{"formula": "VMo2Cr", "sg": "#216", "xc": "r²SCAN", "nearest neighbours (Mo–Mo) [Å]": 2.65, "nearest neighbours (V–Cr) [Å]": 2.65, "nearest neighbours (V–Mo) [Å]": 2.65}
{"formula": "YbSnTeO6", "sg": "#149", "xc": "r²SCAN", "nearest neighbours (Te–O) [Å]": 1.98, "nearest neighbours (Sn–O) [Å]": 2.08, "nearest neighbours (Yb–O) [Å]": 2.36}
{"formula": "β-Ba3Ge4", "xc": "r²SCAN", "nearest neighbours (Ge–Ge) [Å]": 2.56, "nearest neighbours (Ba–Ge) [Å]": 3.27}
{"formula": "Cs2AlBSe4", "sg": "#5", "xc": "r2SCAN+rVV10", "nearest neighbours (B–Se) [Å]": 2.11, "nearest neighbours (Al–Se) [Å]": 2.37, "nearest neighbours (Cs–Se) [Å]": 3.59}